DFT results

## MgS (R3m), holes
r2SCAN + SOC results
thermopower at 600 K for a doping level of 1e+18 cm⁻³: 742 μV/K
thermopower at 600 K for a doping level of 1e+19 cm⁻³: 545 μV/K
thermopower at 600 K for a doping level of 1e+20 cm⁻³: 351 μV/K
thermopower at 600 K for a doping level of 1e+21 cm⁻³: 182 μV/K

## hexagonal CaHgSn (No. 186), mobile electrons
r2SCAN + SOC results
remark: The undoped crystal's own electrons and holes change the coefficient by 10 μV/K or more up to 10²¹ per cm³ at 300 K, up to 10²¹ at 600 K and up to 10²¹ at 900 K, and the second set's often at heavier doping and lower temperature too. Those values hang on the overlap, and on giving electrons and holes the same relaxation time. r2SCAN can close a real gap. HSE06 gives these bands no gap
thermopower at 600 K for a doping level of 1e+18 cm⁻³: -57 μV/K
thermopower at 600 K for a doping level of 1e+19 cm⁻³: -59 μV/K
thermopower at 600 K for a doping level of 1e+20 cm⁻³: -68 μV/K
thermopower at 600 K for a doping level of 1e+21 cm⁻³: -72 μV/K

## monoclinic SiPN$_{3}$ (No. 4), p-type carriers
r2SCAN + SOC results
thermopower at 600 K for a doping level of 1e+18 cm⁻³: 758 μV/K
thermopower at 600 K for a doping level of 1e+19 cm⁻³: 560 μV/K
thermopower at 600 K for a doping level of 1e+20 cm⁻³: 363 μV/K
thermopower at 600 K for a doping level of 1e+21 cm⁻³: 175 μV/K

## CdZn2O3 (Cc), electrons
r2SCAN + SOC results
remark: The undoped crystal's own electrons and holes change the coefficient by 10 μV/K or more up to 10¹⁸ per cm³ at 900 K, and the second set's often at heavier doping and lower temperature too. Those values hang on the gap, and on giving electrons and holes the same relaxation time. r2SCAN usually makes a gap too narrow. HSE06 gives these bands a gap of 1.72 eV
thermopower at 600 K for a doping level of 1e+18 cm⁻³: -323 μV/K
thermopower at 600 K for a doping level of 1e+19 cm⁻³: -153 μV/K
thermopower at 600 K for a doping level of 1e+20 cm⁻³: -54 μV/K

## orthorhombic Ba$_{2}$Bi$_{2}$O$_{7}$ (No. 74), mobile electrons
r2SCAN + SOC results
remark: The undoped crystal's own electrons and holes change the coefficient by 10 μV/K or more up to 10¹⁸ per cm³ at 600 K and up to 10¹⁹ at 900 K, and the second set's often at heavier doping and lower temperature too. Those values hang on the gap, and on giving electrons and holes the same relaxation time. r2SCAN usually makes a gap too narrow. HSE06 gives these bands a gap of 1.47 eV
thermopower at 600 K for a doping level of 1e+18 cm⁻³: -433 μV/K
thermopower at 600 K for a doping level of 1e+19 cm⁻³: -254 μV/K
thermopower at 600 K for a doping level of 1e+20 cm⁻³: -96 μV/K

## orthorhombic NbCoSi (No. 62), mobile electrons
r2SCAN + SOC results
remark: The undoped crystal's own electrons and holes change the coefficient by 10 μV/K or more up to 10²¹ per cm³ at 300 K, up to 10²¹ at 600 K and up to 10²¹ at 900 K, and the second set's often at heavier doping and lower temperature too. Those values, of which some even have their sign reversed, hang on the overlap, and on giving electrons and holes the same relaxation time
thermopower at 600 K for a doping level of 1e+18 cm⁻³: 2 μV/K
thermopower at 600 K for a doping level of 1e+19 cm⁻³: 2 μV/K
thermopower at 600 K for a doping level of 1e+20 cm⁻³: 2 μV/K
thermopower at 600 K for a doping level of 1e+21 cm⁻³: -10 μV/K

## CaGe2 (P63mc), electrons
r2SCAN + SOC results
remark: The undoped crystal's own electrons and holes change the coefficient by 10 μV/K or more up to 10²¹ per cm³ at 300 K, up to 10²¹ at 600 K and up to 10²¹ at 900 K, and the second set's often at heavier doping and lower temperature too. Those values hang on the overlap, and on giving electrons and holes the same relaxation time. r2SCAN can close a real gap. HSE06 gives these bands no gap
thermopower at 600 K for a doping level of 1e+18 cm⁻³: -67 μV/K
thermopower at 600 K for a doping level of 1e+19 cm⁻³: -67 μV/K
thermopower at 600 K for a doping level of 1e+20 cm⁻³: -72 μV/K
thermopower at 600 K for a doping level of 1e+21 cm⁻³: -68 μV/K

## spinel CuInSnS$_{4}$ (No. 74), mobile electrons
r2SCAN + SOC results
remark: The undoped crystal's own electrons and holes change the coefficient by 10 μV/K or more up to 10¹⁸ per cm³ at 600 K and up to 10¹⁹ at 900 K, and the second set's often at heavier doping and lower temperature too. Those values hang on the gap, and on giving electrons and holes the same relaxation time. r2SCAN usually makes a gap too narrow. HSE06 gives these bands a gap of 1.32 eV
thermopower at 600 K for a doping level of 1e+18 cm⁻³: -535 μV/K
thermopower at 600 K for a doping level of 1e+19 cm⁻³: -367 μV/K
thermopower at 600 K for a doping level of 1e+20 cm⁻³: -187 μV/K
thermopower at 600 K for a doping level of 1e+21 cm⁻³: -53 μV/K

## delta-germanium disulfide, mobile electrons
HSE06 hybrid DFT results
thermopower at 600 K for a doping level of 1e+18 cm⁻³: -611 μV/K
thermopower at 600 K for a doping level of 1e+19 cm⁻³: -415 μV/K
thermopower at 600 K for a doping level of 1e+20 cm⁻³: -234 μV/K
thermopower at 600 K for a doping level of 1e+21 cm⁻³: -100 μV/K

## monoclinic W$_{2}$SeS$_{3}$ (No. 6), p-type carriers
r2SCAN + SOC results
remark: The undoped crystal's own electrons and holes change the coefficient by 10 μV/K or more up to 10¹⁸ per cm³ at 900 K, and the second set's often at heavier doping and lower temperature too. Those values hang on the gap, and on giving electrons and holes the same relaxation time. r2SCAN usually makes a gap too narrow. HSE06 gives these bands a gap of 1.39 eV
thermopower at 600 K for a doping level of 1e+18 cm⁻³: 540 μV/K
thermopower at 600 K for a doping level of 1e+19 cm⁻³: 343 μV/K
thermopower at 600 K for a doping level of 1e+20 cm⁻³: 161 μV/K
thermopower at 600 K for a doping level of 1e+21 cm⁻³: 67 μV/K

## monoclinic Si$_{2}$SeS$_{3}$ (No. 8), p-type carriers
HSE06 + SOC results
thermopower at 600 K for a doping level of 1e+18 cm⁻³: 712 μV/K
thermopower at 600 K for a doping level of 1e+19 cm⁻³: 514 μV/K
thermopower at 600 K for a doping level of 1e+20 cm⁻³: 316 μV/K
thermopower at 600 K for a doping level of 1e+21 cm⁻³: 127 μV/K

## wollastonite (CaSiO3) (P-1), electrons
HSE06 + SOC results
thermopower at 600 K for a doping level of 1e+18 cm⁻³: -492 μV/K
thermopower at 600 K for a doping level of 1e+19 cm⁻³: -296 μV/K
thermopower at 600 K for a doping level of 1e+20 cm⁻³: -122 μV/K

## K2SnCl6 (P21/c), holes
HSE06 + SOC results
thermopower at 600 K for a doping level of 1e+18 cm⁻³: 800 μV/K
thermopower at 600 K for a doping level of 1e+19 cm⁻³: 601 μV/K
thermopower at 600 K for a doping level of 1e+20 cm⁻³: 403 μV/K
thermopower at 600 K for a doping level of 1e+21 cm⁻³: 206 μV/K

## Sr$_{5}$(AsO$_{4}$)$_{3}$F apatite, mobile electrons
HSE06 + SOC results
thermopower at 600 K for a doping level of 1e+18 cm⁻³: -479 μV/K
thermopower at 600 K for a doping level of 1e+19 cm⁻³: -284 μV/K
thermopower at 600 K for a doping level of 1e+20 cm⁻³: -114 μV/K

## Ga5As3S3 (Pmm2), holes
r2SCAN + SOC results
thermopower at 600 K for a doping level of 1e+18 cm⁻³: 504 μV/K
thermopower at 600 K for a doping level of 1e+19 cm⁻³: 306 μV/K
thermopower at 600 K for a doping level of 1e+20 cm⁻³: 118 μV/K
thermopower at 600 K for a doping level of 1e+21 cm⁻³: 51 μV/K

## cubic Ge$_{3}$Sb$_{4}$O$_{12}$ (No. 220), mobile electrons
r2SCAN + SOC results
thermopower at 600 K for a doping level of 1e+18 cm⁻³: -746 μV/K
thermopower at 600 K for a doping level of 1e+19 cm⁻³: -548 μV/K
thermopower at 600 K for a doping level of 1e+20 cm⁻³: -350 μV/K
thermopower at 600 K for a doping level of 1e+21 cm⁻³: -151 μV/K

## teepleite (Na$_{2}$[B(OH)$_{4}$]Cl), mobile electrons
HSE06 + SOC results
thermopower at 600 K for a doping level of 1e+18 cm⁻³: -492 μV/K
thermopower at 600 K for a doping level of 1e+19 cm⁻³: -296 μV/K
thermopower at 600 K for a doping level of 1e+20 cm⁻³: -123 μV/K

## orthorhombic BaCaMgSbP (No. 36), mobile electrons
HSE06 + SOC results
thermopower at 600 K for a doping level of 1e+18 cm⁻³: -489 μV/K
thermopower at 600 K for a doping level of 1e+19 cm⁻³: -294 μV/K
thermopower at 600 K for a doping level of 1e+20 cm⁻³: -123 μV/K
thermopower at 600 K for a doping level of 1e+21 cm⁻³: -38 μV/K

## ErB₂C₂ (P4/mbm, no. 127), positive charge carriers (holes)
r2SCAN + SOC results
remark: The undoped crystal's own electrons and holes change the coefficient by 10 μV/K or more up to 10²¹ per cm³ at 300 K, up to 10²¹ at 600 K and up to 10²¹ at 900 K, and the second set's often at heavier doping and lower temperature too. Those values, of which some even have their sign reversed, hang on the overlap, and on giving electrons and holes the same relaxation time. r2SCAN can close a real gap. In the DFT code and without spin-orbit coupling, HSE06 gives these bands no gap
thermopower at 600 K for a doping level of 1e+18 cm⁻³: -10 μV/K
thermopower at 600 K for a doping level of 1e+19 cm⁻³: -10 μV/K
thermopower at 600 K for a doping level of 1e+20 cm⁻³: -10 μV/K
thermopower at 600 K for a doping level of 1e+21 cm⁻³: -11 μV/K

## trigonal Ca$_{4}$Bi$_{2}$O$_{9}$ (No. 165), mobile electrons
r2SCAN + SOC results
thermopower at 600 K for a doping level of 1e+18 cm⁻³: -502 μV/K
thermopower at 600 K for a doping level of 1e+19 cm⁻³: -307 μV/K
thermopower at 600 K for a doping level of 1e+20 cm⁻³: -131 μV/K
thermopower at 600 K for a doping level of 1e+21 cm⁻³: -22 μV/K

## stannite-type silver zinc tin sulfide, mobile electrons
r2SCAN + SOC results
remark: The undoped crystal's own electrons and holes change the coefficient by 10 μV/K or more up to 10¹⁸ per cm³ at 900 K, and the second set's often at heavier doping and lower temperature too. Those values hang on the gap, and on giving electrons and holes the same relaxation time. r2SCAN usually makes a gap too narrow. HSE06 gives these bands a gap of 1.34 eV
thermopower at 600 K for a doping level of 1e+18 cm⁻³: -351 μV/K
thermopower at 600 K for a doping level of 1e+19 cm⁻³: -171 μV/K
thermopower at 600 K for a doping level of 1e+20 cm⁻³: -60 μV/K

## CaCrO4 (I41/amd), electrons
r2SCAN + SOC results
thermopower at 600 K for a doping level of 1e+18 cm⁻³: -631 μV/K
thermopower at 600 K for a doping level of 1e+19 cm⁻³: -433 μV/K
thermopower at 600 K for a doping level of 1e+20 cm⁻³: -241 μV/K
thermopower at 600 K for a doping level of 1e+21 cm⁻³: -88 μV/K

## tetragonal Ba$_{3}$TiS$_{5}$ (No. 140), p-type carriers
r2SCAN + SOC results
thermopower at 600 K for a doping level of 1e+18 cm⁻³: 630 μV/K
thermopower at 600 K for a doping level of 1e+19 cm⁻³: 434 μV/K
thermopower at 600 K for a doping level of 1e+20 cm⁻³: 251 μV/K
thermopower at 600 K for a doping level of 1e+21 cm⁻³: 110 μV/K

## kieserite (MgSO$_{4}$·H$_{2}$O), mobile electrons
HSE06 + SOC results
thermopower at 600 K for a doping level of 1e+18 cm⁻³: -495 μV/K
thermopower at 600 K for a doping level of 1e+19 cm⁻³: -300 μV/K
thermopower at 600 K for a doping level of 1e+20 cm⁻³: -125 μV/K